First-principles data

Crystal, Space group, Theory, Average volume per atom [Å³/atom]
AuNi₂In, I-4m2, PET-OMat-S (machine-learned potential), 14.8